First-principles data

compound; symmetry; method; conventional cell volume [Å³]; number of atoms in the cell
hexagonal MoVP2; P-6m2; r2SCAN meta-GGA; 55.36; 4